Simulation summary

r2SCAN+D3(BJ) predicts that PdGeTe4 (P2/m, monoclinic) has a cell volume V of 158.6 Å³ and a number of formula units Z of 1. r2SCAN meta-GGA gives VCr3Al2 (P4mm) a conventional cell volume (Z = 1) of 81.90 Å³. r2SCAN+rVV10 gives Cd2MgS3 (P6_3mc, hexagonal) a unit-cell volume (12 atoms) of 290.4 Å³. PET-OMAD-S (machine-learned potential) gives ordered BaTe0.25Se0.75 (Pm-3m, cubic) a unit-cell volume of 296.9 Å³, a number of atoms in the cell of 8 and a volume per atom of 37.11 Å³. DFT-LDA gives Hf2Ag (I4/mmm) a volume of the conventional unit cell (Z = 2) of 115.6 Å³ and a volume per atom of 19.26 Å³. SevenNet-l3i5 (machine-learned potential) predicts that LaAuSn (P6_3mc, hexagonal) has a conventional cell volume of 159.9 Å³, a number of atoms in the cell of 6 and a volume per atom of 26.65 Å³. r2SCAN+D3(BJ) gives ZnN3 (P21/c) a cell volume of 214.9 Å³, a number of atoms in the cell of 16 and a volume per atom of 13.43 Å³. r2SCAN meta-GGA predicts that Sc4TiN5 (I4/m, tetragonal) has a unit cell volume (Z = 2) of 218.0 Å³. WC gives Na2Li2SrP2 (R-3m, rhombohedral) a unit cell volume (hexagonal axes) of 436.8 Å³ and a number of atoms in the cell of 21. MACE-MPA-0 (machine-learned potential) predicts that RbLaCuO3 (Imm2) has a unit cell volume of 191.8 Å³ and a number of atoms in the cell of 12. GGA-PBE gives fcc cobalt a volume of the unit cell of 43.54 Å³, a number of atoms in the cell of 4 and a volume per atom of 10.89 Å³. GGA-PBEsol predicts that Ge6O (P-31c, trigonal) has a conventional cell volume of 231.7 Å³, a number of formula units Z of 2 and a volume per atom of 16.55 Å³. DFT-LDA gives hcp lithium (P6_3/mmc, hexagonal) a cell volume V of 37.72 Å³ and a number of atoms in the cell of 2. HSE06 hybrid DFT gives Na3HfTaSi3O12 (Cc) a conventional cell volume (Z = 4) of 1068 Å³. MACE-MPA-0 (machine-learned potential) gives diyttrium carbide (Fd-3m, cubic) a conventional cell volume of 1097 Å³ and a number of formula units Z of 16. PET-OMAD-S (machine-learned potential) predicts that CuAl7 (P-1, triclinic) has a cell volume V of 123.4 Å³ and a number of atoms in the cell of 8. HSE06 hybrid DFT gives Ga2SiSe (I-42d, tetragonal) a unit cell volume of 373.9 Å³, a number of formula units Z of 4 and a volume per atom of 23.37 Å³. r2SCAN meta-GGA predicts that zircon-type ScVO4 (I41/amd) has a cell volume V (Z = 4) of 283.4 Å³. r2SCAN meta-GGA gives LiCrO4 (Cmcm) a cell volume V (24 atoms) of 302.2 Å³. r2SCAN meta-GGA gives KCoO2 (P6_3/mmc, hexagonal) a unit cell volume (8 atoms) of 87.68 Å³. r2SCAN meta-GGA predicts that FeAlGe (I4mm, tetragonal) has a unit cell volume of 78.60 Å³ and a number of atoms in the cell of 6. GGA-PBE predicts that ordered Ga0.8Al0.2Sb (Imm2, orthorhombic) has a cell volume of 599.0 Å³, a number of atoms in the cell of 20 and a volume per atom of 29.95 Å³. r2SCAN+rVV10 gives C4H11N2O6P (P2_1, monoclinic) a volume of the conventional unit cell of 435.8 Å³ and a number of formula units Z of 2. r2SCAN+rVV10 predicts that Ba2As (I4/mmm, tetragonal) has a volume of the unit cell of 444.7 Å³ and a number of atoms in the cell of 12. r2SCAN meta-GGA predicts that YFeOSe2 (C2/m, monoclinic) (remark: doubtful) has a cell volume V (20 atoms) of 349.8 Å³. GGA-PBEsol predicts that La3RhSe2 (I4/mmm, tetragonal) has a unit-cell volume of 322.6 Å³, a number of atoms in the cell of 12 and a volume per atom of 26.88 Å³. r2SCAN+D3 gives BeC2H6 (Ibam, orthorhombic) a unit cell volume (Z = 4) of 259.9 Å³ and a volume per atom of 7.220 Å³. r2SCAN meta-GGA gives In3GaP3Bi (Cm, monoclinic) a unit cell volume (16 atoms) of 431.7 Å³ and a volume per atom of 26.98 Å³. PET-OMAD-S (machine-learned potential) predicts that ScZrBi (I4/mmm) has a unit cell volume of 281.2 Å³, a number of formula units Z of 4 and a volume per atom of 23.43 Å³. r2SCAN+rVV10 predicts that Ge5As2Te8 (P-3m1, trigonal) has a unit cell volume (15 atoms) of 403.9 Å³. CHGNet 0.3.0 (machine-learned potential) predicts that cubic perovskite SrVO3 has a cell volume V (5 atoms) of 59.59 Å³ and a volume per atom of 11.92 Å³. WC gives PdPb (Cmcm, orthorhombic) a conventional cell volume of 172.6 Å³ and a number of formula units Z of 4.